Computed values

L10 CoNi | r²SCAN with spin-orbit coupling in second variation | orbital magnetic moment of the most magnetic atom (r2SCAN): 0.073 μB